formula; symmetry; functional; S_vib(50 K) [J/(mol K)]; S_vib(100 K) [J/(mol K)]; S_vib(200 K) [J/(mol K)]; S_vib(298 K) [J/(mol K)]; S_vib(600 K) [J/(mol K)]; S_vib(1000 K) [J/(mol K)]
YSc2In3Se6; C2/m; r2SCAN+rVV10; 97; 227; 406; 518; 725; 876
Ag2BeSnS4; I-4; r2SCAN; 46.4; 103.2; 195.2; 261.6; 392.0; 492.0